Computed values

| Compound | Symmetry | Functional | Result |
|---|---|---|---|
| Pd12Al3Bi | No. 123 | DFT (r2SCAN) | energy above hull 34 meV/atom; cohesive energy 4.41 eV/atom; states at Fermi level 0.61 per eV per atom; unenhanced Sommerfeld coefficient 22.9 mJ/(mol K²); density 10.71 g/cm³; formation energy with spin-orbit coupling -0.500 eV/atom |
| TiCo2Pt | P4/mmm | DFT (r2SCAN) | energy above hull 10 meV/atom; cohesive energy 5.45 eV/atom; states at Fermi level 0.56 per eV per atom; unenhanced Sommerfeld coefficient 5.28 mJ/(mol K²); density 11.61 g/cm³; formation energy with spin-orbit coupling -0.490 eV/atom |
| Sc2Mo2C3 | C2/m | DFT (r2SCAN) | energy above hull 0.0 meV/atom; cohesive energy 6.55 eV/atom; states at Fermi level 0.32 per eV per atom; unenhanced Sommerfeld coefficient 5.32 mJ/(mol K²); density 5.79 g/cm³ |
| MgNiP | P4/nmm | DFT (r2SCAN) | lowest optical phonon at the zone centre (negative if imaginary) 125.9 cm⁻¹; mean linear thermal expansion coefficient at 300 K 14.74 10⁻⁶/K; thermal expansion coefficient across the c axis at 300 K 16.29 10⁻⁶/K; thermal expansion coefficient along the c axis at 300 K 11.64 10⁻⁶/K; mean Grüneisen parameter at 300 K 1.904; heat capacity at constant pressure at 300 K 70.14 J/(mol K) |
| Zr4NiGe | No. 97 | DFT (r2SCAN) | energy above hull 46 meV/atom; cohesive energy 5.72 eV/atom; states at Fermi level 1.03 per eV per atom; unenhanced Sommerfeld coefficient 14.58 mJ/(mol K²); density 7.13 g/cm³ |
| ordered Hf0.25Zr0.75Co2 | No. 160 | DFT (r2SCAN) | energy above hull 35 meV/atom; cohesive energy 5.33 eV/atom; states at Fermi level 0.56 per eV per atom; unenhanced Sommerfeld coefficient 3.96 mJ/(mol K²); density 9.21 g/cm³; formation energy with spin-orbit coupling -0.232 eV/atom |
| Co2Ni3Cu | No. 164 | PBEsol+DMFT | electronic heat capacity coefficient γ 113.70 mJ/(mol K²) |
| ScRhGe | No. 62 | DFT (r2SCAN) | energy above hull 0.0 meV/atom; cohesive energy 5.50 eV/atom; states at Fermi level 0.34 per eV per atom; unenhanced Sommerfeld coefficient 2.40 mJ/(mol K²); density 7.34 g/cm³ |